r2SCAN gives BaCo2GeP [I4mm] an energy above hull of 15 meV/atom, a cohesive energy of 4.35 eV/atom, a states at Fermi level of 0.41 per eV per atom, an unenhanced Sommerfeld coefficient of 4.85 mJ/(mol K²) and a density of 6.41 g/cm³.